CaBr3 (P-1), on the lattice of SrBr3
functional: evGW0@PBEsol
computed band gap: 4.02 eV

MnAgAuZn (F-43m)
functional: r2SCAN meta-GGA
plasma frequency: 7.77 eV
rms electron group velocity at EF: 10.2 ×10⁵ m/s
resistivity–mean free path product (ρλ): 8.92 ×10⁻¹⁶ Ω m²
current spin polarisation P: 36 %

alpha-quartz SiO2 (P3221), S on O's site next to a vacancy of O
functional: HSE06 hybrid DFT
remark: S_O–v_O(+2) has rearranged away from the named sites; S_O–v_O(+2) may not be converged
metastable trap level Et − Ev (+1/+2): 3.63 eV
metastable trap depth Ec − Et (+1/+2): 4.15 eV

RbMnBi (P4/nmm)
functional: r²SCAN+rVV10
pressure derivative of the band gap: 120 meV/GPa
computed hydrostatic deformation potential of the gap (dE_g/dlnV): -2.72 eV
computed logarithmic volume derivative of the minimum direct bandgap: -2.72 eV
d ln μ/d ln V of the magnetic moment μ: 0.13
bulk modulus (K): 22.7 GPa

RhPt3 (I4/mmm), double counting: fixed, kelvin: 600
functional: r²SCAN+DMFT at 600 K with a fixed double counting, paramagnetic
band gap of the paramagnetic state from DMFT: 0.0 eV
mass renormalisation factor within DMFT: 1.10

GeWO4 (Pnna)
functional: HSE06 hybrid DFT
computed smallest direct band-gap energy Eg,dir: 2.27 eV

ZrMoSe4 (C2/m)
functional: PBEsol+DMFT
largest lasting magnetic moment of any d shell in the paramagnetic regime: 1.331 μB
largest instantaneous d-shell magnetic moment: 2.174 μB
m*/m_band: 2.162

Tl3InO6 (R-3)
functional: r2SCAN meta-GGA
formation energy: -1.03 eV atom⁻¹

Ba2LaAg5Se6 (C2/m)
functional: HSE06 + spin-orbit coupling
intrinsic carrier concentration at 900 K: 5.5e+14 cm^-3

MgAl2Se4 (C2/m)
functional: r2SCAN meta-GGA
formation energy: -1.08 eV atom⁻¹

SrIn2RuO6 (Pnma)
functional: r2SCAN meta-GGA
net magnetization: 0.00 μB/atom

orthorhombic SrSnO3 (Pnma), (100) surface, ending in O over SrSnO
functional: r2SCAN meta-GGA
E − E_VBM of occupied surface states: 0.47 eV
energy of the lowest unoccupied surface state below the CBM: 0.16 eV
average surface stress (fxx + fyy)/2 (positive in tension): 0.6 N/m

Sr2P (Cmce)
functional: r²SCAN+rVV10
avg. Bader vol. (Sr): 39.5 Å3
avg. Bader vol. (P): 48.4 Å3

a-Te-Sb-As-Se (27 at.% Sb, 17 at.% As and 6 at.% Se, balance Te)
functional: r²SCAN+rVV10
remark: a learned potential made the glass; this method failed its lab check; its conductivities tend to be low
vibrational thermal conductivity at 100 K in the Allen–Feldman model: 0.147 W m⁻¹ K⁻¹
vibrational thermal conductivity at 150 K in the Allen–Feldman model: 0.153 W m⁻¹ K⁻¹
vibrational thermal conductivity at 200 K in the Allen–Feldman model: 0.155 W m⁻¹ K⁻¹
vibrational thermal conductivity at 250 K in the Allen–Feldman model: 0.156 W m⁻¹ K⁻¹
vibrational thermal conductivity at 400 K in the Allen–Feldman model: 0.157 W m⁻¹ K⁻¹
vibrational thermal conductivity at 500 K in the Allen–Feldman model: 0.157 W m⁻¹ K⁻¹

W3Mo (Cmcm)
functional: r2SCAN meta-GGA
mass per unit volume: 16.97 g/cm³
energy relative to competing phases: 2 meV per atom
atomisation energy per atom: 7.39 eV atom⁻¹
density of states at the Fermi energy: 0.40 per eV per atom

In4GaPSb4 (Cm)
functional: BEEF-vdW
remark: doubtful: it includes the strain energy of another functional's geometry
formation energy: -0.11 eV atom⁻¹